According to DFT (r2SCAN), NaCaYCdF8 (space group I-4m2) has a principal component of the electric field gradient at the sodium site of 0.11 ×10²¹ V/m², a sodium electric field gradient (EFG) asymmetry parameter of 0.00, an unsigned quadrupole coupling constant (QCC) of Na of 0.276 MHz, a max. NQR freq. (Na) of 0.138 MHz, a principal component of the electric field gradient at the calcium site of 0.109 ×10²¹ V/m² and a calcium electric field gradient (EFG) asymmetry parameter of 0.00.
According to DFT (r2SCAN), Bi6MoO12 (space group R-3) has a principal component of the electric field gradient at the bismuth site of -29.9 ×10²¹ V/m², a bismuth electric field gradient (EFG) asymmetry parameter of 0.67, an unsigned quadrupole coupling constant (QCC) of Bi of 305 MHz, a max. NQR freq. (Bi) of 48.9 MHz, a principal component of the electric field gradient at the molybdenum site of 0.58 ×10²¹ V/m² and a molybdenum electric field gradient (EFG) asymmetry parameter of 0.00.
At the r2SCAN+rVV10 level, CsRb2InCl6 (space group P21/c) shows a principal component of the electric field gradient at the cesium site of 5.51 ×10²¹ V/m², a cesium electric field gradient (EFG) asymmetry parameter of 0.95, an unsigned quadrupole coupling constant (QCC) of Cs of 0.457 MHz, a max. NQR freq. (Cs) of 0.088 MHz, a principal component of the electric field gradient at the rubidium site of 3.09 ×10²¹ V/m² and a rubidium electric field gradient (EFG) asymmetry parameter of 0.49.
According to r2SCAN+U, SrMo2O2(P2O7)2 (space group P21/c) has a principal component of the electric field gradient at the strontium site of -7.74 ×10²¹ V/m², a strontium electric field gradient (EFG) asymmetry parameter of 0.75, an unsigned quadrupole coupling constant (QCC) of Sr of 57.1 MHz, a max. NQR freq. (Sr) of 9.07 MHz, a principal component of the electric field gradient at the molybdenum site of 2.15 ×10²¹ V/m² and a molybdenum electric field gradient (EFG) asymmetry parameter of 0.84.
At the DFT (r2SCAN) level, TaRh2Zn (space group I4/mmm) shows a principal component of the electric field gradient at the tantalum site of -0.28 ×10²¹ V/m², a tantalum electric field gradient (EFG) asymmetry parameter of 0.00, an unsigned quadrupole coupling constant (QCC) of Ta of 21.1 MHz, a max. NQR freq. (Ta) of 4.52 MHz, a principal component of the electric field gradient at the rhodium site of -0.40 ×10²¹ V/m² and a rhodium electric field gradient (EFG) asymmetry parameter of 0.00.
At the DFT (r2SCAN) level, LaRhSi (space group Pnma) shows a principal component of the electric field gradient at the lanthanum site of -12.2 ×10²¹ V/m², a lanthanum electric field gradient (EFG) asymmetry parameter of 0.52, an unsigned quadrupole coupling constant (QCC) of La of 60.6 MHz, a max. NQR freq. (La) of 12.6 MHz, a principal component of the electric field gradient at the rhodium site of -4.18 ×10²¹ V/m² and a rhodium electric field gradient (EFG) asymmetry parameter of 0.90.
According to DFT (r2SCAN), La2PtSn (space group Amm2) has a principal component of the electric field gradient at the tin site of -8.29 ×10²¹ V/m² and a tin electric field gradient (EFG) asymmetry parameter of 0.97.
According to r2SCAN+rVV10, SrGa2Br6 (space group R3) has a principal component of the electric field gradient at the strontium site of -3.95 ×10²¹ V/m², a strontium electric field gradient (EFG) asymmetry parameter of 0.00, an unsigned quadrupole coupling constant (QCC) of Sr of 29.1 MHz and a max. NQR freq. (Sr) of 4.85 MHz.
At the DFT (r2SCAN) level, pyrite-type nickel disulfide shows a principal component of the electric field gradient at the nickel site of -2.01 ×10²¹ V/m², a nickel electric field gradient (EFG) asymmetry parameter of 0.32, an unsigned quadrupole coupling constant (QCC) of Ni of 7.85 MHz, a max. NQR freq. (Ni) of 3.99 MHz, a principal component of the electric field gradient at the sulfur site of 20.5 ×10²¹ V/m² and a sulfur electric field gradient (EFG) asymmetry parameter of 0.00.
According to r2SCAN+rVV10, Sr3Cu2Sb4 (space group C2/m) has a principal component of the electric field gradient at the copper site of -4.33 ×10²¹ V/m², a copper electric field gradient (EFG) asymmetry parameter of 0.70, an unsigned quadrupole coupling constant (QCC) of Cu of 23.0 MHz and a max. NQR freq. (Cu) of 12.4 MHz.
At the r2SCAN+U+rVV10 level, MnNp2Cl8 (space group C2/m) shows a principal component of the electric field gradient at the manganese site of 2.17 ×10²¹ V/m², a manganese electric field gradient (EFG) asymmetry parameter of 0.22, an unsigned quadrupole coupling constant (QCC) of Mn of 17.4 MHz and a max. NQR freq. (Mn) of 5.16 MHz.
At the DFT (r2SCAN) level, Pd6Cu5Bi (space group Cmmm) shows a principal component of the electric field gradient at the bismuth site of -20.3 ×10²¹ V/m², a bismuth electric field gradient (EFG) asymmetry parameter of 0.05, an unsigned quadrupole coupling constant (QCC) of Bi of 207 MHz and a max. NQR freq. (Bi) of 34.5 MHz.